First-principles data

At the r²SCAN level, GdLuHg2 (P4/mmm) shows a ρλ product along the least favorable axis of 34.9 ×10⁻¹⁶ Ω m².